Computed values

Ti2Cr3Si (space group P63/mmc) by r2SCAN meta-GGA → cell volume 158.5 Å³, number of atoms in the cell 12